Calculated properties

SevenNet-0 (machine-learned potential) gives NbO4V (P21/c, no. 14) a unit cell volume (12 atoms) of 140.1 Å³.
DFT (PBEsol) predicts that CsCaBiBr6 (P-31c) has a cell volume V (Z = 2) of 752.2 Å³.
DFT (r2SCAN) predicts that C2FIn3 (P-1, no. 2) has a unit cell volume of 1389 Å³ and a number of atoms in the cell of 72.
HISS predicts that Cu3Ti2V2 (P3m1, no. 156) has a volume of the unit cell (Z = 1) of 95.11 Å³.
MACE-MPA-0 (machine-learned potential) predicts that HfO6Sr2Zr (P4/mmm, no. 123) has a unit cell volume of 144.9 Å³, a number of formula units Z of 1 and a volume per atom of 14.49 Å³.
r2SCAN+U gives La3FeO5 (Cm) a volume of the conventional unit cell (Z = 2) of 315.9 Å³.
DFT (r2SCAN) gives La12Co6Ag (Im-3) a unit-cell volume of 1050 Å³ and a number of formula units Z of 2.
SevenNet-0 (machine-learned potential) predicts that ordered Zr0.25Ti0.75N (I4/mmm, no. 139) has a conventional cell volume of 165.7 Å³ and a number of atoms in the cell of 16.
DFT (r2SCAN) predicts that AlF8Sb (C2/c, no. 15) has a cell volume V of 612.8 Å³ and a number of formula units Z of 4.
rev-vdW-DF2 predicts that Nb2WTe6 (C2/m) has a volume of the conventional unit cell (Z = 2) of 476.0 Å³.
PET-MAD-S 1.6 (machine-learned potential) predicts that omega-Zr has a unit cell volume (3 atoms) of 69.71 Å³ and a volume per atom of 23.24 Å³.
PET-MAD-S 1.6 (machine-learned potential) predicts that AlRu3Ta2 (P4/mmm, no. 123) has a unit cell volume (6 atoms) of 90.29 Å³.
AM05 predicts that CNRuTa (R3m, no. 160) has a cell volume (hexagonal axes, Z = 3) of 126.6 Å³ and a volume per atom of 10.55 Å³.
r2SCAN+rVV10 gives C18H18O4 (P-1) a unit cell volume (40 atoms) of 353.6 Å³.
DFT (r2SCAN) predicts that AlO3Sr (Pm-3m, no. 221) has a cell volume (5 atoms) of 54.74 Å³.
MACE-MPA-0 (machine-learned potential) predicts that C4HfNb2V (I4/mmm, no. 139) has a cell volume of 178.0 Å³ and a number of formula units Z of 2.